Sr2Cu3O5 [Immm]; r²SCAN; energy of formation: -1.7 eV per atom